Computed values

1. K4Cu2PSb (space group Amm2): PBEsol ΔE_f -0.3 eV per atom
2. monoclinic In2GaAlSe6 (space group C2/c): SevenNet-0+D3(BJ) (machine-learned potential) ΔE_f -0.6 eV per atom
3. tetragonal Fe5B2Bi (space group I4/mcm): r2SCAN ΔE_f 0.1 eV per atom
4. rhombohedral Sr3LaNb3O12 (space group R3): r2SCAN ΔE_f -3.3 eV per atom
5. hexagonal CaMg6Sc (space group P-6m2): r2SCAN+SOC (remark: doubtful: it includes the strain energy of another functional's geometry) ΔE_f 0.0 eV per atom
6. Na4PaPu3S8 (space group R-3m): r2SCAN ΔE_f -1.9 eV per atom
7. Hf2Co6C (space group Fm-3m), spins ferromagnetic: HSE06 (remark: doubtful: it includes the strain energy of another functional's geometry) ΔE_f -0.1 eV per atom
8. monoclinic Mg6AgGa3 (space group P2_1/m): r2SCAN ΔE_f -0.1 eV per atom
9. triclinic Li2PbPuCl8 (space group P-1): r2SCAN+rVV10 ΔE_f -1.9 eV per atom
10. Sr2Ga2F10·H2O (space group Cmce): r2SCAN ΔE_f -3.1 eV per atom
11. tetragonal ditantalum boride (space group I4/mcm): PBEsol ΔE_f -0.6 eV per atom
12. Rb3RhCl7 (space group P4/mbm): r2SCAN+rVV10 ΔE_f -1.6 eV per atom